| crystal | symmetry | functional | result |
|---|---|---|---|
| PrSiB₃ | I4₁/amd, No. 141 | PBE | unit-cell volume (Z = 8) 529.6 Å³ |
| Cu₂GeTeS₂ | Imm2, No. 44 | r²SCANh | cell volume V 250.2 Å³; number of atoms in the cell 12 |
| high-pressure clinoenstatite (magnesium metasilicate) | C2/c, No. 15 | r2SCAN | unit cell volume 403.6 Å³; number of formula units Z 8 |
| LuCo3B2 | P6/mmm | optB86b-vdW | unit cell volume 62.88 Å³; number of formula units Z 1 |